Computed values

formula	functional	reaction energy on oxide [eV]
B(SMe)3, 250 °C	B3LYP-D3(BJ)	-0.53